SnFe5 (space group P-3m1) | r2SCAN | conventional cell volume (Z = 1): 78.99 Å³ | volume per atom: 13.17 Å³